DFT results

crystal	space group	functional	result
Y2Pd3Cu2	C2/m	r2SCAN	interband imaginary permittivity ε″ at 0.5 eV 83; interband imaginary permittivity ε″ at 0.75 eV 60; interband imaginary permittivity ε″ at 1 eV 42; interband imaginary permittivity ε″ at 1.25 eV 31; interband imaginary permittivity ε″ at 1.5 eV 20; interband imaginary permittivity ε″ at 2 eV 13
LaPtP	P63/mmc, no. 194	r2SCAN	interband imaginary permittivity ε″ at 0.5 eV 26; interband imaginary permittivity ε″ at 0.75 eV 15; interband imaginary permittivity ε″ at 1 eV 9.6; interband imaginary permittivity ε″ at 1.25 eV 18; interband imaginary permittivity ε″ at 1.5 eV 21; interband imaginary permittivity ε″ at 2 eV 13
La2Zn4GaSi3	P-4m2, no. 115	r2SCAN	interband imaginary permittivity ε″ at 0.5 eV 40; interband imaginary permittivity ε″ at 0.75 eV 39; interband imaginary permittivity ε″ at 1 eV 39; interband imaginary permittivity ε″ at 1.25 eV 31; interband imaginary permittivity ε″ at 1.5 eV 27; interband imaginary permittivity ε″ at 2 eV 26
YSc2Al2	Cmcm, no. 63	r2SCAN	interband imaginary permittivity ε″ at 3 eV 15; interband imaginary permittivity ε″ at 5 eV 5.7
hafnium tin carbide	R-3m, no. 166	r2SCAN	interband imaginary permittivity ε″ at 3 eV 14; interband imaginary permittivity ε″ at 5 eV 11
Y2RhIrIn4	Amm2, no. 38	r2SCAN	interband imaginary permittivity ε″ at 0.5 eV 45; interband imaginary permittivity ε″ at 0.75 eV 33; interband imaginary permittivity ε″ at 1 eV 27; interband imaginary permittivity ε″ at 1.25 eV 21; interband imaginary permittivity ε″ at 1.5 eV 20; interband imaginary permittivity ε″ at 2 eV 16
NbSn5	Pmma, no. 51	r2SCAN	interband imaginary permittivity ε″ at 3 eV 21; interband imaginary permittivity ε″ at 5 eV 7.9
CaMg2In4	I4/mmm, no. 139	r2SCAN	interband imaginary permittivity ε″ at 0.5 eV 83; interband imaginary permittivity ε″ at 0.75 eV 58; interband imaginary permittivity ε″ at 1 eV 42; interband imaginary permittivity ε″ at 1.25 eV 31; interband imaginary permittivity ε″ at 1.5 eV 24; interband imaginary permittivity ε″ at 2 eV 24
Y2Zn2Se	R-3m	r2SCAN	interband imaginary permittivity ε″ at 3 eV 7.3; interband imaginary permittivity ε″ at 5 eV 6.0
Co4Al5Si	C2/m, no. 12	r2SCAN	interband imaginary permittivity ε″ at 0.5 eV 60; interband imaginary permittivity ε″ at 0.75 eV 37; interband imaginary permittivity ε″ at 1 eV 32; interband imaginary permittivity ε″ at 1.25 eV 24; interband imaginary permittivity ε″ at 1.5 eV 17; interband imaginary permittivity ε″ at 2 eV 10
Au5In2Ge2	C2/m, no. 12	r2SCAN	interband imaginary permittivity ε″ at 0.5 eV 95; interband imaginary permittivity ε″ at 0.75 eV 82; interband imaginary permittivity ε″ at 1 eV 55; interband imaginary permittivity ε″ at 1.25 eV 40; interband imaginary permittivity ε″ at 1.5 eV 30; interband imaginary permittivity ε″ at 2 eV 20
Ni3PdGa3Al	R3	r2SCAN	interband imaginary permittivity ε″ at 3 eV 15; interband imaginary permittivity ε″ at 5 eV 10
WRh2Zn2	Cmmm, no. 65	r2SCAN	interband imaginary permittivity ε″ at 0.5 eV 45; interband imaginary permittivity ε″ at 0.75 eV 30; interband imaginary permittivity ε″ at 1 eV 34; interband imaginary permittivity ε″ at 1.25 eV 33; interband imaginary permittivity ε″ at 1.5 eV 36; interband imaginary permittivity ε″ at 2 eV 31
ThBi2	P4/nmm	r2SCAN+rVV10	interband imaginary permittivity ε″ at 3 eV 17; interband imaginary permittivity ε″ at 5 eV 11
LaY3Pd12	P4/mmm	r2SCAN	interband imaginary permittivity ε″ at 3 eV 21; interband imaginary permittivity ε″ at 5 eV 11
Zr2SiAsSe2	P-4m2, no. 115	r2SCAN+rVV10	interband imaginary permittivity ε″ at 3 eV 16; interband imaginary permittivity ε″ at 5 eV 14